Calculated properties

[r²SCAN+rVV10] film of orthorhombic PtGeSe (010) on tetragonal CdZnTe2 (001) [zincblende (100)]: work of separation = 0.810 J/m^2, shortest film–substrate distance = 2.57 Å, interfacial dipole shift = 0.650 eV
[r²SCAN+rVV10] film of trigonal Ti2O (0001) on rhombohedral RbPrSe2 (0001) (remark: this method failed a lab check: work of separation): work of separation = 0.40 J/m^2
[r²SCAN+rVV10] film of cubic Co2MnSi (110) on orthorhombic CaSnO3 (100) (remark: this method failed a lab check: work of separation): work of separation = 1.84 J/m^2
[r²SCAN+rVV10] film of cubic TiN (100) on orthorhombic Ba5Sb4 (100) (remark: this method failed a lab check: work of separation): work of separation = 0.755 J/m^2
[r²SCAN+rVV10] film of cubic HoHg (110) on cubic NdHg (110): work of separation = 2.21 J/m^2, shortest film–substrate distance = 3.17 Å, ΔΦ (HoHg relative to NdHg) = 0.244 eV
[r²SCAN+rVV10] film of GaSe (0001) (P-6m2) on orthorhombic Ca2SnO4 (010): work of separation = 0.394 J/m^2, shortest film–substrate distance = 3.06 Å, interfacial dipole shift = 0.289 eV
[r²SCAN+rVV10] Pb (111) on a Sr-terminated orthorhombic perovskite-type SrHfO3 (101) substrate (remark: this method failed a lab check: a work of adhesion's change between two substrates): work of separation = 0.54 J/m^2, effective work of adhesion min(W_sep, 2γ_metal) = 0.54 J/m^2, Young contact angle θ_Y = 81 degrees
[r²SCAN+rVV10] film of cubic Nb (110) on monoclinic ZnWO4 (010) (remark: this method failed a lab check: work of separation): work of separation = 2.09 J/m^2